Computed values

Within r2SCAN, Ni2RuPtAl4 in R-3m is found to have a colour CIELAB (L*) of 76, a colour CIELAB (a*) of 6, a colour CIELAB (b*) of 12 and a colour CIELAB (C*) of 13.

Within r2SCAN, monoclinic CFe₂Ga in C2/m (remark: not the ground state) is found to have a lowest optical phonon at the zone centre (negative if imaginary) of 101.2 cm⁻¹.